Computed values

According to HSE06, orthorhombic GeSb2O5 (Pnma) has a calculated VBM–CBM gap of 2.65 eV.
According to DD-PBE0, monoclinic C4Cl6 (C2/m) has a calculated VBM–CBM gap of 7.67 eV.
At the r2SCAN level, cubic RhSn (Pm-3m) shows a calculated VBM–CBM gap of 0.00 eV.
According to LDA (VWN), tetragonal YCu2Si2 (I4/mmm) has a calculated VBM–CBM gap of 0.00 eV.
At the r2SCAN level, a (001)-oriented slab of IrBiO4 (film thickness ~7 Å, plane indexed on the ordered lattice) shows a calculated VBM–CBM gap of 0.00 eV.
At the r2SCAN level, monoclinic YRuGa2 (P21/m) shows a calculated VBM–CBM gap of 0.00 eV.
At the HSE06 level, a random alloy of CuAl0.9Sc0.1O2 (P63/mmc) shows a calculated VBM–CBM gap of 3.50 eV.
At the HSE06 level, monoclinic Li3U2ZrS6 (C2/m) shows a calculated VBM–CBM gap of 0.00 eV.
At the HSE06 level, monoclinic Cr2Ta2C3 (C2/m) (+3% (010) biaxial strain) shows a calculated VBM–CBM gap of 0.00 eV.
At the B3LYP level, tetragonal Na3WO4Cl (P4/nmm) shows a calculated VBM–CBM gap of 6.49 eV.
According to HSE06, tetragonal Rb2Ba2BiSb (P-4m2) (in the unit cell of K2Ba2BiSb) has a calculated VBM–CBM gap of 1.39 eV.
According to DD-r²SCANH, XeF4 (I4/m) (+4.5% shear strain between [001] and [110]) has a calculated VBM–CBM gap of 7.92 eV.
As measured, ZrW2 (Fd-3m) has a band gap of 0 eV (a metal, no gap). At the PBEsol level, ZrW2 (P63/mmc) shows a calculated VBM–CBM gap of 0.00 eV.
Experimentally, AlN (wurtzite, P63mc) has a band gap of 6.28 eV (300 K). At the WC level, AlN (R3m) shows a calculated VBM–CBM gap of 3.75 eV.
At the HSE06 level, orthorhombic LiTlNpS3 (Cmcm) shows a calculated VBM–CBM gap of 2.00 eV.
According to HSE06, orthorhombic In4P2AsSb (Pmm2) has a calculated VBM–CBM gap of 0.30 eV.
According to r2SCAN, Ni2In-type strontium hydride has a calculated VBM–CBM gap of 1.82 eV.
According to HSE06, tetragonal Rb2ZnSnTe4 (I-42m) has a calculated VBM–CBM gap of 1.58 eV.
According to HSE06, trigonal SrZnS2O8 (P-3) has a calculated VBM–CBM gap of 7.25 eV.
According to HSE06, orthorhombic Ba2FeS3 (Pnma) has a calculated VBM–CBM gap of 2.45 eV.
At the r²SCAN+U level, orthorhombic MnFe3(PO4)4 (Pmn21) shows a calculated VBM–CBM gap of 1.79 eV.
According to HSE06, monoclinic Lu5Os2O12 (C2/m) has a calculated VBM–CBM gap of 1.47 eV.
At the HSE06 level, CaBi2HfO6 (R3) shows a calculated VBM–CBM gap of 4.39 eV.
As measured, GeSe (orthorhombic, Pnma) has a band gap of 1.16 eV. At the HSE06 level, GeSe (Pbam) shows a calculated VBM–CBM gap of 0.71 eV.